Simulation summary

Calculations on ZrTi₂Se₄ (C2/m) with r2SCAN + spin-orbit coupling yield a Zr orbital moment for magnetization along the b axis of -0.007 μB and a Ti orbital moment for magnetization along the b axis of -0.019 μB. Calculations on K₂CrOF₅ (Cmcm) with r2SCAN + spin-orbit coupling yield a Cr orbital magnetic moment (spin quantization axis along a) of -0.013 μB and a Cr orbital moment for magnetization along the c axis of -0.013 μB. Calculations on MnVF₄ (Cmmm) with r2SCAN + spin-orbit coupling yield a V orbital moment for magnetization along the c axis of -0.026 μB and a V orbital magnetic moment (spin quantization axis along a) of -0.028 μB. Calculations on Sc3Co2In3 (P-62m) with r2SCAN + spin-orbit coupling yield an orbital magnetic moment of scandium with spins along [210] of -0.003 μB, an orbital magnetic moment of cobalt with spins along [210] of 0.062 μB, a Sc orbital moment for magnetization along the c axis of -0.002 μB and a Co orbital moment for magnetization along the c axis of 0.074 μB. Calculations on VCo2Ga3 (P4/mmm) with r2SCAN + spin-orbit coupling yield a V orbital moment for magnetization along the c axis of -0.020 μB, a Co orbital moment for magnetization along the c axis of 0.037 μB and a V orbital magnetic moment (spin quantization axis along a) of -0.025 μB. With r2SCAN + spin-orbit coupling, we obtain for Fe3CoRh2 (Cmmm) a Co orbital moment for magnetization along the c axis of 0.058 μB and a Co orbital magnetic moment (spin quantization axis along a) of 0.058 μB. With r2SCAN + spin-orbit coupling, we obtain for Hf₃Co₆Si₂ (Im3̄m) a Hf orbital magnetic moment (spin quantization axis along a) of -0.016 μB and a Co orbital magnetic moment (spin quantization axis along a) of 0.053 μB. Calculations on Zr₃VFe₈ (R3m) with r2SCAN + spin-orbit coupling yield a V orbital moment for magnetization along the c axis of -0.062 μB and a V orbital magnetic moment (spin quantization axis along a) of -0.052 μB.